compound  space group  functional  remark  ΔE relative to Cmcm [meV/atom]
NbIr₂Co  #123  rMS-RPBEl  doubtful: it includes the strain energy of another functional's geometry  7.47